Crystal & Symmetry & Theory & Effective electron mass at 2° to the [1−10] direction [mₑ] & Effective electron mass at 19° to the [110] direction [mₑ] \\
\hline
C$_{10}$H$_{7}$F$_{3}$O$_{3}$ & P-1 & r²SCAN+rVV10 & 3.8 & 6.2 \\